[r2SCAN meta-GGA] tetragonal W-Ni-Ru compound W2NiRu (P4/mmm, no. 123), (1 0 1) surface plane, no spin: γ_surf = 3.26 J/m2
[r2SCAN meta-GGA] tetragonal bismuth tantalum niobium oxide (Bi4Ta6Nb12O13) (P4/mmm, no. 123), (0 0 1) surface plane: γ_surf = 0.40 J/m2
[r2SCAN meta-GGA] tetragonal GaAu2BO4 (I-4, no. 82), (1 2 3) surface plane, another cut (remark: perhaps lowered by a distortion): γ_surf = 0.21 J/m2
[r2SCAN meta-GGA] monoclinic OsIrSbTeSeS (Pc, no. 7), (0 1 0) surface plane: γ_surf = 0.86 J/m2
[BEEF-vdW] Ti2Ga3 (P4/m), (110) surface, 8.8 Å film (remark: doubtful: it includes the strain energy of another functional's geometry): γ_surf = 1.94 J/m2
[PET-OMat-S (machine-learned potential)] tetragonal Ba-Sr-In compound BaSr2In3 (P4/mmm, no. 123), (1 0 1) surface plane, 7.7 Å film: γ_surf = 0.53 J/m2
[r2SCAN meta-GGA] TaVC (P21/m), (001) surface: γ_surf = 2.83 J/m2
[r2SCAN meta-GGA] orthorhombic InCuSeS (I212121, no. 24), (0 1 1) surface plane: γ_surf = 0.46 J/m2
[r2SCAN meta-GGA] hexagonal bismuth phosphate (P3121, no. 152), (21-30) surface plane: γ_surf = 0.64 J/m2
[r2SCAN meta-GGA] SnGe3 (P-4m2), (111) surface: γ_surf = 0.93 J/m2
[r2SCAN+rVV10] cubic Mg3CTe (Pm-3m, no. 221), (1 1 0) surface plane: γ_surf = 1.15 J/m2
[PET-OMat-S (machine-learned potential)] Ni3AuZn2 (P4/mmm), (110) surface, 5.9 Å film: γ_surf = 1.40 J/m2
[r2SCAN meta-GGA] pyrite-type magnesium fluoride, (2 2 1) surface plane: γ_surf = 0.84 J/m2
[r2SCAN meta-GGA] Pt2CuB (Cmcm), (150) surface: γ_surf = 1.48 J/m2
[r2SCAN+rVV10] triclinic PdTl2As4Se8 (P-1, no. 2), (0 1 0) surface plane: γ_surf = 0.33 J/m2
[r2SCAN meta-GGA] tetragonal manganese iron hafnium silicide (MnFeHfSi2) (I-4m2, no. 119), (1 0 0) surface plane, 5.5 Å film (remark: doubtful: it includes the strain energy of another functional's geometry): γ_surf = 2.44 J/m2
[r2SCAN meta-GGA] MgZr8 (Cmcm), (041) surface: γ_surf = 1.72 J/m2
[BEEF-vdW] monoclinic scandium copper selenide (ScCuSe2) (C2/m, no. 12), (0 0 1) surface plane, 11.7 Å film (remark: doubtful: it includes the strain energy of another functional's geometry): γ_surf = 0.25 J/m2
[r2SCAN meta-GGA] orthorhombic Sm-Rh-Zn compound SmRhZn (Pnma, no. 62), (2 1 0) surface plane, terminated by Rh over Sm: γ_surf = 1.14 J/m2
[r2SCAN+rVV10] AcCuTe2 (P21/c), (011) surface: γ_surf = 0.45 J/m2
[r2SCAN meta-GGA] hexagonal beryllium tungstate (BeWO4) (P6422, no. 181), (11-24) surface plane (remark: perhaps lowered by a distortion): γ_surf = 0.50 J/m2
[SOGGA] Al2GeSe (I-42d), (110) surface, 10.1 Å film (remark: doubtful: it includes the strain energy of another functional's geometry): γ_surf = 0.70 J/m2
[r2SCAN+U] tetragonal magnesium titanium oxide (MgTi2O4) (I41/a, no. 88), (1 1 0) surface plane, terminated by a half layer of Mg over O: γ_surf = 1.41 J/m2
[r2SCAN meta-GGA] tetragonal magnesium arsenide (MgAs4) (P41212, no. 92), (1 0 3) surface plane: γ_surf = 0.66 J/m2